Simulation summary

When Sn2AuPtLa (P21/m) is calculated with r2SCAN, the imaginary part of the interband dielectric function at 0.5 eV is 39, the imaginary part of the interband dielectric function at 0.75 eV is 28, the imaginary part of the interband dielectric function at 1 eV is 18, the imaginary part of the interband dielectric function at 1.25 eV is 15, the imaginary part of the interband dielectric function at 1.5 eV is 16 and the imaginary part of the interband dielectric function at 2 eV is 17.

We ran r²SCAN+rVV10 on CuY2Sb4 (P-4m2) and found that its imaginary part of the interband dielectric function at 0.5 eV is 27, its imaginary part of the interband dielectric function at 0.75 eV is 19, its imaginary part of the interband dielectric function at 1 eV is 22, its imaginary part of the interband dielectric function at 1.25 eV is 21, its imaginary part of the interband dielectric function at 1.5 eV is 12 and its imaginary part of the interband dielectric function at 2 eV is 9.3.